Au$_3$SnP$_7$ (P2$_1$/m, #11), point defect $\mathrm{Ge_{P}}$, 2e site (0.26, 0.25, 0.71)
functional: HSE06
(1-/0) CTL above the VBM: 0.02 eV
(1-/0) CTL below the CBM: 0.46 eV

bismuth platinate pyrochlore, point defect $\mathrm{H_{i}}$
functional: HSE06
(0/1+) CTL above the VBM: 1.59 eV
(0/1+) CTL below the CBM: 0.50 eV

silver sulfite (P2$_1$/c, #14), point defect $\mathrm{Cl_{O}}$, 4e site (0.31, 0.69, 0.47)
functional: r2SCAN with HSE06 band edges
remark: further charges may be stable
(0/1+) CTL above the VBM: 1.51 eV
(0/1+) CTL below the CBM: 2.00 eV
(1-/0) CTL above the VBM: 2.24 eV
(1-/0) CTL below the CBM: 1.27 eV

wurtzite MgSe (P63mc), Se vacancy
functional: DD-RSH-CAM
remark: further charges may be stable
(0/2+) CTL above the VBM: 2.83 eV
(0/2+) CTL below the CBM: 1.80 eV
(1-/0) CTL above the VBM: 4.48 eV
(1-/0) CTL below the CBM: 0.15 eV

ferroelectric orthorhombic hafnia, $\mathrm{F_{O}}$-$\mathrm{Sc_{Hf}}$ pair
functional: r2SCAN
(0/1+) CTL above the VBM: -0.13 eV
(2-/0) CTL above the VBM: 4.82 eV

amorphous Zr2Al2O7, interstitial C, mean over sites
functional: r2SCAN
remark: the same calculation in HSE06 failed its lab check; a learned potential made the glass
(3-/2-) CTL above the VBM: 3.69 eV
(4-/3-) CTL above the VBM: 3.03 eV
(2+/4+) CTL above the VBM: 1.88 eV
(0/2+) CTL above the VBM: 2.60 eV
(1-/1+) CTL above the VBM: 2.64 eV
(2-/0) CTL above the VBM: 2.75 eV

Li$_7$NbO$_6$ (R3, #146), vanadium replacing Li, 9b (0.01, 0.39, 0.46)
functional: HSE06
remark: further charges may be stable; The perfect crystal gains by a distortion that a defect or a carrier set off in another calculation, so it is probably unstable at 0 K, and these numbers are for the undistorted form
(3+/4+) CTL above the VBM: 1.47 eV
(3+/4+) CTL below the CBM: 3.89 eV
(2+/3+) CTL above the VBM: 2.29 eV
(2+/3+) CTL below the CBM: 3.07 eV
(1+/2+) CTL above the VBM: 3.53 eV
(1+/2+) CTL below the CBM: 1.83 eV

HZO (Pc, #7), $\mathrm{La_{Hf}}$-$\mathrm{Y_{Hf}}$ pair, chemically ordered alloy
functional: PBE0
remark: the host may rearrange around La_Hf–Y_Hf(+1)
(0/1+) CTL above the VBM: 1.00 eV

cubic gallium arsenide, $\mathrm{Cu_{Ga}}$-$\mathrm{In_{Ga}}$ pair
functional: HSE06
(1-/0) CTL above the VBM: 0.16 eV
(1-/0) CTL below the CBM: 1.19 eV
(2-/1-) CTL above the VBM: 0.54 eV
(2-/1-) CTL below the CBM: 0.81 eV

CuHg2AlTe4 (Pmn21), Cu vacancy
functional: DD-RSH-CAM
(1-/0) CTL above the VBM: 0.03 eV
(1-/0) CTL below the CBM: 1.28 eV

zinc-blende BP (F-43m), interstitial Cu
functional: HSE06
(0/1+) CTL above the VBM: 1.91 eV
(0/1+) CTL below the CBM: 0.06 eV

c-indium(III) oxide, point defect $\mathrm{C_{O}}$
functional: PBE0
remark: the host may rearrange around C_O(+4)
(2+/4+) CTL above the VBM: 2.63 eV

Zn$_2$TeSe (P3m1, #156), point defect $\mathrm{Li_{Zn}}$, position 1a, x/a = 0, y/b = 0, z/c = 0
functional: HSE06
(1-/0) CTL above the VBM: 0.08 eV
(1-/0) CTL below the CBM: 1.42 eV

kermesite (antimony oxysulfide), point defect $\mathrm{S_{O}}$, Wyckoff position 2i (0.07, 0.91, 0.07)
functional: HSE06
remark: further charges may be stable
(2+/4+) CTL above the VBM: 0.69 eV
(2+/4+) CTL below the CBM: 1.27 eV
(0/2+) CTL above the VBM: 0.96 eV
(0/2+) CTL below the CBM: 0.99 eV

rock-salt PbTe (Fm-3m), La on Pb's site
functional: r2SCAN+rVV10 with HSE06 band edges
remark: further charges may be stable
(0/1+) CTL above the VBM: 1.15 eV
(0/1+) CTL below the CBM: 0.00 eV

Bi$_2$Mg$_4$O$_9$ (P$\bar{3}$c1, #165), point defect $\mathrm{Sn_{Bi}}$
functional: HSE06
remark: further charges may be stable
(1-/0) CTL above the VBM: 0.97 eV
(1-/0) CTL below the CBM: 1.87 eV

Ca$_4$AsPO (I4mm, #107), point defect $\mathrm{Li_{Ca}}$, 4b (0, 0.5, 0.17)
functional: DD-RSH-CAM
(1-/0) CTL above the VBM: 0.02 eV
(1-/0) CTL below the CBM: 2.32 eV

InGa3As4 (P-43m), Si on Ga's site
functional: DD-RSH-CAM
remark: further charges may be stable
(0/1+) CTL above the VBM: 1.14 eV
(0/1+) CTL below the CBM: 0.00 eV

BaNdGaO4 (P212121), Ga vacancy
functional: r2SCAN with HSE06 band edges
remark: further charges may be stable; 4f levels left out
(0/1+) CTL above the VBM: 1.64 eV
(0/1+) CTL below the CBM: 3.84 eV
(1-/0) CTL above the VBM: 1.64 eV
(1-/0) CTL below the CBM: 3.84 eV
(2-/1-) CTL above the VBM: 1.73 eV
(2-/1-) CTL below the CBM: 3.75 eV

high-pressure clinoenstatite (magnesium metasilicate), point defect $\mathrm{V_{Si}}$
functional: HSE06
(1+/2+) CTL above the VBM: 1.06 eV
(1+/2+) CTL below the CBM: 5.58 eV
(0/1+) CTL above the VBM: 1.21 eV
(0/1+) CTL below the CBM: 5.42 eV
(1-/0) CTL above the VBM: 2.68 eV
(1-/0) CTL below the CBM: 3.95 eV

Mg$_8$B$_5$N$_{10}$I (Imma, #74), point defect $\mathrm{C_{N}}$, on the 16j site with fractional coordinates 0.14, 0.12, 0.1
functional: DD-RSH-CAM
(1-/0) CTL above the VBM: 3.11 eV
(1-/0) CTL below the CBM: 2.26 eV

calcium orthostannate (Pbam, #55), point defect $\mathrm{Al_{Sn}}$
functional: r2SCAN with HSE06 band edges
(1-/0) CTL above the VBM: 1.22 eV
(1-/0) CTL below the CBM: 3.28 eV

BiIn$_3$S$_4$ (Cc, #9), point defect $\mathrm{In_{Bi}}$
functional: HSE06
(1+/2+) CTL above the VBM: 1.16 eV
(1+/2+) CTL below the CBM: 0.04 eV
(0/1+) CTL above the VBM: 1.19 eV
(0/1+) CTL below the CBM: 0.01 eV

dolomite-type barium titanium borate, point defect $\mathrm{Ti_{i}}$
functional: r2SCAN with HSE06 band edges
remark: further charges may be stable; The perfect crystal gains by a distortion that a defect or a carrier set off in another calculation, so it is probably unstable at 0 K, and these numbers are for the undistorted form
(3+/4+) CTL above the VBM: 2.52 eV
(3+/4+) CTL below the CBM: 1.72 eV
(2+/3+) CTL above the VBM: 3.59 eV

LiNb3O8 (Cmcm), C on O's site, site 4c at 0 0.79 0.25
functional: HSE06
(3+/4+) CTL above the VBM: 2.71 eV
(3+/4+) CTL below the CBM: 1.43 eV

orthorhombic antimony sulfide, point defect $\mathrm{V_{Sb}}$, 4c position, (x, y, z) = (0.03, 0.25, 0.17)
functional: HSE06
(1+/3+) CTL above the VBM: 0.26 eV
(1+/3+) CTL below the CBM: 1.58 eV
(3-/1+) CTL above the VBM: 0.89 eV
(3-/1+) CTL below the CBM: 0.94 eV

CdZnTe$_2$ (Cm, #8), point defect $\mathrm{N_{Te}}$, position 2a, x/a = 0.81, y/b = 0, z/c = 0.8
functional: r2SCAN+rVV10 with HSE06 band edges
(1-/0) CTL above the VBM: 0.07 eV
(1-/0) CTL below the CBM: 1.77 eV

brannerite-type zinc metavanadate, point defect $\mathrm{Li_{Zn}}$
functional: r2SCAN with HSE06 band edges
(1-/3+) CTL above the VBM: 1.18 eV
(1-/3+) CTL below the CBM: 2.64 eV

holmium arsenate (I4$_1$/amd, #141), point defect $\mathrm{V_{O}}$
functional: r2SCAN with HSE06 band edges
remark: further charges may be stable; 4f levels left out
(0/2+) CTL above the VBM: 2.08 eV
(0/2+) CTL below the CBM: 3.99 eV

cubic Sc2O3 (Ia-3), interstitial Fe
functional: HSE06
remark: further charges may be stable
(0/1+) CTL above the VBM: 5.37 eV
(0/1+) CTL below the CBM: 0.34 eV

MgSi$_2$B$_{12}$ (Pnma, #62), point defect $\mathrm{Sb_{Si}}$, 4c position, (x, y, z) = (0.42, 0.25, 0.1)
functional: r2SCAN with HSE06 band edges
remark: further charges may be stable
(0/1+) CTL above the VBM: 2.55 eV
(0/1+) CTL below the CBM: 0.09 eV

GeAs$_2$O$_4$ (P2$_1$/c, #14), point defect $\mathrm{Ge_{As}}$, 4e site (0.27, 0.59, 0.71)
functional: r2SCAN with HSE06 band edges
remark: further charges may be stable
(1-/0) CTL above the VBM: 1.16 eV
(1-/0) CTL below the CBM: 2.82 eV